Computed values

Q: What does r²SCAN give for Zn(N3)2 (C2, #5)?
A: The conventional cell volume is 394.5 Å³, the number of formula units Z is 4 and the volume per atom is 14.09 Å³.

Q: What does r²SCAN give for ZrMnPt6 (P4/mmm, #123)?
A: The cell volume (Z = 1) is 125.1 Å³ and the volume per atom is 15.64 Å³.

Task: estimate the r²SCAN result for Fe4ZnAl (Cmcm).
Answer: volume of the unit cell (24 atoms) 295.9 Å³

Task: estimate the PET-OMat-S (machine-learned potential) result for Al7P6Sb (R3m, #160).
Answer: unit cell volume (hexagonal axes) 923.2 Å³ and number of formula units Z 3

Q: What does AM05 give for W5Mo3 (P2, #3)?
A: The unit cell volume is 124.6 Å³, the number of atoms in the cell is 8 and the volume per atom is 15.58 Å³.

Q: What does r²SCAN give for TaNb3 (Fm-3m)?
A: The unit-cell volume is 288.6 Å³ and the number of formula units Z is 4.

Q: What does r2SCAN+rVV10 give for V3O (C2/m, #12)?
A: The unit-cell volume (8 atoms) is 87.68 Å³ and the volume per atom is 10.96 Å³.

Task: estimate the LAK result for CdTe.
Answer: cell volume V 299.7 Å³ and number of formula units Z 4

Q: What does optPBE-vdW give for HfSn3S6Te2 (P3m1, #156)?
A: The cell volume is 314.6 Å³ and the number of formula units Z is 1.

Q: What does r²SCAN give for RbAu (P-6m2, #187)?
A: The volume of the conventional unit cell is 83.47 Å³, the number of atoms in the cell is 2 and the volume per atom is 41.74 Å³.

Q: What does PET-OMat-S (machine-learned potential) give for Sb4Ga3BN8 (Pm, #6)?
A: The cell volume V (Z = 1) is 264.3 Å³.

Task: estimate the HSE06 result for BiCoF6 (P-1).
Answer: unit cell volume 134.7 Å³ and number of atoms in the cell 8